Calculated properties

Formula; Theory; Remark; p-type Schottky barrier height [eV]
amorphous ZrO2 with a crystalline NbW overlayer, interfacial oxygen 2 nm⁻²; r²SCAN with HSE06 band edges; "a learned potential made the glass; doubtful"; 3.929